First-principles data

## TiWCr₂ intermetallic (Fm3̄m, #225)
r2SCAN meta-GGA results
ΔE_hull: 125 meV atom⁻¹
energy of cohesion: 4.81 eV/atom
total DOS at the Fermi energy: 0.87 per eV per atom
Sommerfeld parameter γ from the bare DOS at E_F: 8.16 mJ/(mol K²)
mass per unit volume: 10.03 g/cm³
formation energy with SOC: 0.105 eV/atom

## V₂SnSb (vanadium tin antimonide) (Pmma, #51), 2 + 2 superlattice
PBEsol+DMFT results
electronic specific heat coefficient: 10.324 mJ/(mol K²)